Computed values

compound, space group, theory, remark, result
hafnium tungsten sulfide HfWS4, C2/m, BEEF-vdW, -, unit cell volume 259.3 Å³; number of atoms in the cell 12
Ir5Co, P-62m, DFT (PBEsol), not the ground state, unit-cell volume (Z = 1) 81.30 Å³; volume per atom 13.55 Å³
wurtzstannite copper cadmium germanium sulfide, -, DFT (PBEsol), -, volume of the conventional unit cell 310.2 Å³; number of atoms in the cell 16
technetium manganese carbide TcMn2C, Pnma, DFT (PBEsol), -, volume of the conventional unit cell 157.0 Å³; number of formula units Z 4
Zr-Nb-Au compound Zr4NbAu3, P4/mmm, r2SCAN meta-GGA, -, cell volume 160.2 Å³; number of atoms in the cell 8
Nb2CP MAX phase, -, MACE-MPA-0 (machine-learned potential), -, unit-cell volume (Z = 2) 109.8 Å³
LiTlBr4, P21/c, r2SCAN+rVV10, -, volume of the conventional unit cell (24 atoms) 707.8 Å³
gadolinium cuprate, I4/mmm, r2SCAN+D3, -, unit cell volume (14 atoms) 176.5 Å³
Ta2SiC, Immm, OFR2, -, volume of the conventional unit cell 115.8 Å³; number of formula units Z 2
Ti-Ta-Al compound TiTaAl6, P4/mmm, DFT (PBE), -, volume of the unit cell (Z = 1) 127.8 Å³
cesium zirconate, Cmcm, r2SCAN+rVV10, -, cell volume V 510.7 Å³; number of atoms in the cell 24
Ca-Ni-Pd compound Ca2NiPd, Immm, DFT-LDA, -, volume of the conventional unit cell 149.6 Å³; number of formula units Z 2
B1 lanthanum monoselenide, -, r2SCANh, -, volume of the conventional unit cell (8 atoms) 226.6 Å³
B2NAs, P-6m2, rev-vdW-DF2, -, conventional cell volume 53.64 Å³; number of formula units Z 1
holmium platinum copper silicide HoPtCuSi2, P4/nmm, DFT (PBEsol), -, volume of the unit cell 161.2 Å³; number of atoms in the cell 10; volume per atom 16.12 Å³
Hg2SeTe, P-4m2, Stillinger-Weber (force field), -, unit cell volume 123.4 Å³; number of atoms in the cell 4
V-Co compound V7Co, Im-3m, PET-OMat-S (machine-learned potential), -, volume of the unit cell 207.0 Å³; number of formula units Z 2; volume per atom 12.94 Å³
Ho7Co4InGe12, P4/m, r2SCAN meta-GGA, -, unit cell volume 439.2 Å³; number of formula units Z 1; volume per atom 18.30 Å³
monoclinic germanium phosphide, -, r2SCAN+rVV10, -, conventional cell volume (24 atoms) 513.1 Å³
KH2SI, Pmma, mBEEF, -, unit cell volume (10 atoms) 316.1 Å³
MnGa2SO3, P1, HSE06 hybrid DFT, not the ground state, unit cell volume (Z = 1) 107.6 Å³
platinum silver boride Pt2AgB, P-3m1, mBEEF, -, unit cell volume (Z = 1) 56.67 Å³; volume per atom 14.17 Å³
In7GaSb5As3, P3m1, GAM, -, conventional cell volume 560.1 Å³; number of atoms in the cell 16
2H-barium nickelate, P63/mmc, TM, -, unit cell volume 130.6 Å³; number of formula units Z 2
Ta3WCN3, Pm, DFT (PBEsol), -, cell volume (Z = 1) 84.57 Å³; volume per atom 10.57 Å³
cadmium selenate, I41/a, r2SCAN meta-GGA, -, conventional cell volume 287.8 Å³; number of atoms in the cell 24
TiMo2Si2C5, R3m, SevenNet-0 (machine-learned potential), -, cell volume (hexagonal axes) 355.4 Å³; number of formula units Z 3; volume per atom 11.85 Å³
In2SbAs, I-42m, PET-OMat-S (machine-learned potential), -, cell volume 1055 Å³; number of formula units Z 8; volume per atom 32.96 Å³
hafnium zirconium nitride Hf3ZrN, C2/m, r2SCAN meta-GGA, -, volume of the unit cell 375.4 Å³; number of formula units Z 4; volume per atom 18.77 Å³
Hf-Pt compound Hf3Pt2, P-3m1, PET-MAD-S 1.6 (machine-learned potential), -, conventional cell volume 104.2 Å³; number of atoms in the cell 5
Pd-Cd-Ga compound PdCd2Ga, P63/mmc, r2SCAN meta-GGA, -, unit cell volume (Z = 2) 147.8 Å³
SiO2, Fddd, SevenNet-l3i5 (machine-learned potential), -, cell volume 673.8 Å³; number of formula units Z 16